Computed values

Na2CoP2O7 (sodium cobalt diphosphate) (No. 15), element: Na by r²SCAN => average sodium binding energy E_b 4.06 eV atom⁻¹, average open-circuit voltage (OCV) for full sodium removal 4.06 V, ΔV/V_0 on Na insertion (V_0 = volume of the Na-free host) 17.7 %, ΔE vs. competing phases (all Na extracted) 61 meV/atom, theoretical specific energy as a cathode material for sodium batteries 781 Wh/kg
NaLaNiRuO6 (No. 4), element: Na by r2SCAN+U => average sodium binding energy E_b 3.71 eV atom⁻¹, average open-circuit voltage (OCV) for full sodium removal 3.71 V, ΔV/V_0 on Na insertion (V_0 = volume of the Na-free host) 1.5 %, ΔE vs. competing phases (all Na extracted) 67 meV/atom, strain ε_max on complete Na removal 2.5 %